Calculated properties

formula  space group  case  theory  remark  result
B2 RuSc  Pm-3m  -  r2SCAN meta-GGA  -  pressure coefficient of the highest-frequency mode 2.5 cm-1/GPa; Grüneisen parameter of the highest-frequency mode 1.78; γ_min for phonon modes with ω ≥ 50 cm-1 1.78; bulk modulus B 151 GPa
Al12Mg16Zn  I-43m  -  r2SCAN meta-GGA  -  mean Bader atomic volume of magnesium 8.3 Å3; mean Bader atomic volume of zinc 20.4 Å3; mean Bader atomic volume of aluminum 34.7 Å3
C11H12N2O2  P-1  -  r2SCAN+rVV10  -  m_h* at 14° from [111] 20 m0; effective mass of holes at 11° to the b-axis 40 m0
Cs4Pu3Si4O17  C2/m  -  r2SCAN shifted to the HSE06 gap  -  theoretical absorption edge offset above E_g 0.01 eV; energy at which direct absorption first reaches 10 per micrometre 1.23 eV; limiting efficiency of a 0.5-micrometre-thick solar cell based on the direct absorption spectrum 31.4 %
tetraarsenic tetrasulfide  C2/c  (20-1) slab  r2SCAN+rVV10  -  E_surf 0.19 J/m^2
F6MgSrV  P-31c  -  r2SCAN+U  -  one-dimensional r.m.s. amplitude of vibration of strontium atoms at 298 K 0.094 Å; one-dimensional r.m.s. amplitude of vibration of magnesium atoms at 298 K 0.095 Å; one-dimensional r.m.s. amplitude of vibration of vanadium atoms at 298 K 0.090 Å; one-dimensional r.m.s. amplitude of vibration of fluorine atoms at 298 K 0.122 Å
As3CTe4Y8  R-3m  -  r2SCAN+rVV10  -  Y 4d projected DOS at the Fermi level (states/eV per Y atom) 0.61; C 2p projected DOS at the Fermi level (states/eV per C atom) 0.075; As 4s projected DOS at the Fermi level (states/eV per As atom) 0.004; As 4p projected DOS at the Fermi level (states/eV per As atom) 0.080; Te 5s projected DOS at the Fermi level (states/eV per Te atom) 0.005; Te 5p projected DOS at the Fermi level (states/eV per Te atom) 0.090
BeCd2O3  Imm2  -  HSE06 hybrid DFT  -  theoretical minimum direct band gap 1.919 eV
AuGaZr6  Pm-3  -  r2SCAN meta-GGA  -  single-crystal elastic constant C11 216 GPa; single-crystal elastic constant C12 61.5 GPa; single-crystal elastic constant C44 49.3 GPa
CCe2Co2Ge2  C2/m  -  r2SCAN meta-GGA  -  formation energy per atom -0.55 eV per atom
CoFrSe3Yb  Cmcm  -  r2SCAN+rVV10  -  magnitude of m_s(Yb) with SOC 0.51 Bohr magnetons; magnitude of m_s(Co) with SOC 2.29 Bohr magnetons; net spin magnetic moment including spin–orbit interaction 0.70 μB per formula unit
KBaYWO6  P42/mmc  -  r2SCAN+rVV10  -  bulk modulus B_0 151 GPa
Bi2Rh2Sr  P21/m  -  r2SCAN meta-GGA  -  L* value 76; CIE 1976 a* coordinate 0.00; CIELAB b* (+ yellow, − blue) 15; chroma C* 15
Nb2PSe2  R3m  -  r2SCAN meta-GGA  -  atomic volume 20.1 A^3/atom
HgNa2Pb  F-43m  -  r2SCAN meta-GGA  metallic, and in good metals electrons carry most of the heat  ratio of bulk modulus to shear modulus 2.38; P-wave velocity V_P 2.46 km/s; sound velocity v_T (shear mode) 1.27 km/s; mean sound velocity v_m 1.43 km/s; θ_Debye 145 K; κ_L,min 0.33 W/(m·K)
Mo3N4Ta  P-3m1  -  r2SCAN+SOC  -  formation energy per atom -0.63 eV per atom
antimony(III) telluride  C2/m  -  r2SCAN+rVV10 shifted to the HSE06 gap  -  theoretical absorption edge offset above E_g 0.30 eV; energy at which direct absorption first reaches 10 per micrometre 1.19 eV; direct absorption coefficient at 589 nm 88 per μm; limiting efficiency of a 0.5-micrometre-thick solar cell based on the direct absorption spectrum 15.0 %
AlIrLa  Pbcm  -  r2SCAN meta-GGA  -  5d orbital population per La atom (occupied states) 2.2; La 5d-band center vs. E_F (occupied states) -2.51 eV; 4f orbital population per La atom (occupied states) 0.2; La 4f-band center vs. E_F (occupied states) -1.94 eV; 5d orbital population per Ir atom (occupied states) 8.1; Ir 5d-band center vs. E_F (occupied states) -2.69 eV
C10H14B2Cl4MnN2O4  P-1  -  r2SCAN+rVV10  -  phonon free energy F_ph(50 K) 192 meV per atom; phonon free energy F_ph(100 K) 190 meV per atom; phonon free energy F_ph(200 K) 183 meV per atom; phonon free energy F_ph(298 K) 172 meV per atom; phonon free energy F_ph(600 K) 115 meV per atom; phonon free energy F_ph(1000 K) 2 meV per atom
AcPtSn2  Cmcm  -  r2SCAN meta-GGA  -  mean Bader atomic volume of actinium 27.1 Å3; mean Bader atomic volume of platinum 26.7 Å3; mean Bader atomic volume of tin 26.2 Å3
CaF6MnSr  P312  -  r2SCAN+U  -  V_zz at the Sr nucleus 7.53 ×10²¹ V/m²; EFG asymmetry (Sr) 0.00; magnitude of the Sr quadrupole coupling constant 55.6 MHz; highest nuclear quadrupole resonance frequency of strontium 9.26 MHz; V_zz at the Ca nucleus 0.99 ×10²¹ V/m²; EFG asymmetry (Ca) 0.00
CsKSb2O4  C2  -  r2SCAN meta-GGA  -  nearest-neighbour Sb–O distance 1.97 Å; nearest-neighbour K–O distance 2.72 Å; nearest-neighbour Cs–O distance 2.91 Å
substitutional Si on the Ga site at the TiN(111)/GaN(10-10) interface  -  3.03·10¹⁴ at./cm²  r2SCAN meta-GGA  another sort of site lies lower; the reference site may not be converged; a lone dopant may differ; an idealized interface; this method failed its lab check on Si and Ge  interfacial segregation energy relative to bulk GaN -2.14 eV
Im-3m W(110) on P63/mmc Er(0001)  -  -  r2SCAN+rVV10  -  ideal work of separation (W_sep) 3.74 J/m^2; shortest interatomic distance across the interface 2.84 Å; contact potential difference (CPD) 1.64 eV